Q: What does r2SCAN give for BaTc2O8 in No. 12?
A: The unit cell volume (Z = 2) is 361.2 Å³ and the volume per atom is 16.42 Å³.

Task: estimate the r2SCAN result for CaNi2Ge2 in No. 139.
Answer: cell volume V 163.4 Å³ and number of formula units Z 2

Q: What does PBEsol give for TiRuNi3Al3 in No. 38?
A: The unit cell volume (Z = 2) is 199.6 Å³ and the volume per atom is 12.47 Å³.

Task: estimate the r2SCAN result for MnFeIr4 in No. 123.
Answer: cell volume (Z = 1) 81.90 Å³

Q: What does PBEsol give for orthorhombic MoB?
A: The volume of the conventional unit cell (Z = 4) is 81.31 Å³.

Q: What does HSE06 give for Ba3SrZn2W2O12 in No. 160?
A: The volume of the conventional unit cell (hexagonal axes) is 790.8 Å³ and the number of formula units Z is 3.

Task: estimate the r2SCAN result for Ru2BeSi in No. 225.
Answer: unit cell volume (16 atoms) 184.0 Å³ and volume per atom 11.50 Å³

Q: What does PET-MAD-S 1.6 (machine-learned potential) give for NbSiC2 in No. 186?
A: The volume of the unit cell (8 atoms) is 98.41 Å³ and the volume per atom is 12.30 Å³.